LaZn (Pnma) | r2SCAN meta-GGA | quadrupole coupling size (Zn): 12.6 MHz | highest NQR line (Zn): 3.77 MHz
CsNaS (P4/nmm) | r2SCAN+rVV10 | quadrupole coupling size (Na): 1.16 MHz | highest NQR line (Na): 0.582 MHz | field gradient Vzz (S): 0.41 ×10²¹ V/m² | field gradient's asymmetry (S): 0.00 | quadrupole coupling size (S): 0.681 MHz | highest NQR line (S): 0.340 MHz